Calculated properties

r²SCAN predicts that lithium aluminum disulfide in R-3m, rhombohedral has a TDDFT absorption depth at 30.4 nm of 343.9 nm, a TDDFT absorption depth at 58.4 nm of 18.0 nm, a 30.4 nm reflectivity calculated with time-dependent DFT of 0.26 %, a 58.4 nm reflectivity calculated with time-dependent DFT of 13.0 % and an α⁻¹(30.4 nm)/α⁻¹(58.4 nm) of 19.1.

r²SCAN predicts that B1 Nb1 Ru3 in Pm-3m, cubic has a TDDFT absorption depth at 30.4 nm of 9.0 nm, a TDDFT absorption depth at 58.4 nm of 5.2 nm, a 30.4 nm reflectivity calculated with time-dependent DFT of 3.2 % and a 58.4 nm reflectivity calculated with time-dependent DFT of 34.2 %.

r²SCAN gives Ir2 Pt1 in P-3m1, trigonal a TDDFT absorption depth at 30.4 nm of 13.0 nm, a TDDFT absorption depth at 58.4 nm of 3.6 nm, a 30.4 nm reflectivity calculated with time-dependent DFT of 2.62 % and a 58.4 nm reflectivity calculated with time-dependent DFT of 27.1 %.

LDA gives C5 Hf4 Np1 in I4/mmm, tetragonal a TDDFT absorption depth at 30.4 nm of 8.6 nm, a TDDFT absorption depth at 58.4 nm of 9.5 nm, a 30.4 nm reflectivity calculated with time-dependent DFT of 2.46 % and a 58.4 nm reflectivity calculated with time-dependent DFT of 14.2 %.